DFT results

Nb3MoRu2 [Cmmm]
functional: DFT-r2SCAN
absorptive part of the interband relative permittivity at 0.5 eV: 75
absorptive part of the interband relative permittivity at 0.75 eV: 53
absorptive part of the interband relative permittivity at 1 eV: 41
absorptive part of the interband relative permittivity at 1.25 eV: 42
absorptive part of the interband relative permittivity at 1.5 eV: 41
absorptive part of the interband relative permittivity at 2 eV: 42

Pd3BiP [Imma]
functional: DFT-r2SCAN
absorptive part of the interband relative permittivity at 0.5 eV: 39
absorptive part of the interband relative permittivity at 0.75 eV: 23
absorptive part of the interband relative permittivity at 1 eV: 28
absorptive part of the interband relative permittivity at 1.25 eV: 22
absorptive part of the interband relative permittivity at 1.5 eV: 22
absorptive part of the interband relative permittivity at 2 eV: 20

Sr3Au4Sn4 [Immm]
functional: DFT-r2SCAN
absorptive part of the interband relative permittivity at 3 eV: 8.2
absorptive part of the interband relative permittivity at 5 eV: 5.6

YTaFe [P4/nmm]
functional: DFT-r2SCAN
absorptive part of the interband relative permittivity at 0.5 eV: 33
absorptive part of the interband relative permittivity at 0.75 eV: 20
absorptive part of the interband relative permittivity at 1 eV: 24
absorptive part of the interband relative permittivity at 1.25 eV: 25
absorptive part of the interband relative permittivity at 1.5 eV: 29
absorptive part of the interband relative permittivity at 2 eV: 19

LaNiPtGa2 [P4/nmm]
functional: DFT-r2SCAN
absorptive part of the interband relative permittivity at 3 eV: 9.2
absorptive part of the interband relative permittivity at 5 eV: 6.8

YAg6Al6 [Immm]
functional: DFT-r2SCAN
absorptive part of the interband relative permittivity at 0.5 eV: 72
absorptive part of the interband relative permittivity at 0.75 eV: 34
absorptive part of the interband relative permittivity at 1 eV: 28
absorptive part of the interband relative permittivity at 1.25 eV: 28
absorptive part of the interband relative permittivity at 1.5 eV: 25
absorptive part of the interband relative permittivity at 2 eV: 25

Hf3Ge2P [Immm]
functional: DFT-r2SCAN
absorptive part of the interband relative permittivity at 0.5 eV: 26
absorptive part of the interband relative permittivity at 0.75 eV: 18
absorptive part of the interband relative permittivity at 1 eV: 13
absorptive part of the interband relative permittivity at 1.25 eV: 13
absorptive part of the interband relative permittivity at 1.5 eV: 14
absorptive part of the interband relative permittivity at 2 eV: 17

YSc2Al [Immm]
functional: DFT-r2SCAN
absorptive part of the interband relative permittivity at 0.5 eV: 44
absorptive part of the interband relative permittivity at 0.75 eV: 33
absorptive part of the interband relative permittivity at 1 eV: 28
absorptive part of the interband relative permittivity at 1.25 eV: 24
absorptive part of the interband relative permittivity at 1.5 eV: 23
absorptive part of the interband relative permittivity at 2 eV: 20

YNiCu3 [Cmcm]
functional: DFT-r2SCAN
absorptive part of the interband relative permittivity at 0.5 eV: 87
absorptive part of the interband relative permittivity at 0.75 eV: 43
absorptive part of the interband relative permittivity at 1 eV: 31
absorptive part of the interband relative permittivity at 1.25 eV: 25
absorptive part of the interband relative permittivity at 1.5 eV: 20
absorptive part of the interband relative permittivity at 2 eV: 16

Ag2InGa2 [C2/m]
functional: DFT-r2SCAN
absorptive part of the interband relative permittivity at 3 eV: 8.0
absorptive part of the interband relative permittivity at 5 eV: 3.0

YMg2Cu9 [P63/mmc]
functional: DFT-r2SCAN
absorptive part of the interband relative permittivity at 0.5 eV: 154
absorptive part of the interband relative permittivity at 0.75 eV: 76
absorptive part of the interband relative permittivity at 1 eV: 39
absorptive part of the interband relative permittivity at 1.25 eV: 21
absorptive part of the interband relative permittivity at 1.5 eV: 12
absorptive part of the interband relative permittivity at 2 eV: 8.1

Nb3PdAg [I4mm]
functional: DFT-r2SCAN
absorptive part of the interband relative permittivity at 0.5 eV: 70
absorptive part of the interband relative permittivity at 0.75 eV: 57
absorptive part of the interband relative permittivity at 1 eV: 42
absorptive part of the interband relative permittivity at 1.25 eV: 34
absorptive part of the interband relative permittivity at 1.5 eV: 32
absorptive part of the interband relative permittivity at 2 eV: 30

Ba5Sn4 [C2/m]
functional: DFT-r2SCAN
absorptive part of the interband relative permittivity at 0.5 eV: 9.7
absorptive part of the interband relative permittivity at 0.75 eV: 6.3
absorptive part of the interband relative permittivity at 1 eV: 11
absorptive part of the interband relative permittivity at 1.25 eV: 13
absorptive part of the interband relative permittivity at 1.5 eV: 15
absorptive part of the interband relative permittivity at 2 eV: 13

Sc3AuSi3 [C2/m]
functional: DFT-r2SCAN
absorptive part of the interband relative permittivity at 0.5 eV: 67
absorptive part of the interband relative permittivity at 0.75 eV: 51
absorptive part of the interband relative permittivity at 1 eV: 27
absorptive part of the interband relative permittivity at 1.25 eV: 16
absorptive part of the interband relative permittivity at 1.5 eV: 15
absorptive part of the interband relative permittivity at 2 eV: 17

NiZnSn [F-43m]
functional: DFT-r2SCAN
absorptive part of the interband relative permittivity at 0.5 eV: 21
absorptive part of the interband relative permittivity at 0.75 eV: 27
absorptive part of the interband relative permittivity at 1 eV: 9.6
absorptive part of the interband relative permittivity at 1.25 eV: 4.9
absorptive part of the interband relative permittivity at 1.5 eV: 3.9
absorptive part of the interband relative permittivity at 2 eV: 9.0

YPd12Sn3 [P4/mmm]
functional: DFT-r2SCAN
absorptive part of the interband relative permittivity at 0.5 eV: 45
absorptive part of the interband relative permittivity at 0.75 eV: 40
absorptive part of the interband relative permittivity at 1 eV: 55
absorptive part of the interband relative permittivity at 1.25 eV: 41
absorptive part of the interband relative permittivity at 1.5 eV: 39
absorptive part of the interband relative permittivity at 2 eV: 30